Crystal; Space group; Case; Method; Remark; Result
Mg5Cu2Ga5; C2/m; -; r²SCAN; -; "bare conduction-electron plasma energy E_p 6.60 eV; lowest principal unscreened plasma frequency 5.89 eV; ħω of the lowest plasmon 13.26 eV; LSPR quality factor −ε′/ε″ (λ = 633 nm) 0.73; solar absorptance at zero transmittance 24 %; daylight transmittance of a 10 nm film 17 %"
Ca₅Ag₂N₂; C2/m; -; r2SCAN+rVV10; -; "principal component of the electric field gradient at the silver site -3.91 ×10²¹ V/m²; η of the EFG at Ag 0.19; principal component of the electric field gradient at the nitrogen site -0.68 ×10²¹ V/m²; η of the EFG at N 0.32; N quadrupolar coupling constant C_Q (absolute value) 0.337 MHz; max. NQR freq. (N) 0.280 MHz"
Nb₂PdSi₂; P4/mbm; Ti dopant on a Nb site (Ti_Nb), 1 in 12; rev-vdW-DF2; -; electronic DOS in a window of about ±0.4 eV centered on the Fermi energy 0.560 states/eV per atom
Si₃Ge; Fm3̄m; on the lattice of Ga3Ge; r2SCAN+rVV10; doubtful: the k-mesh, or the interpolation on it, may be too coarse; "electronic DOS in a window of about ±0.2 eV centered on the Fermi energy 0.440 states/eV per atom; average band velocity magnitude at E_F 14.45 10⁵ m/s"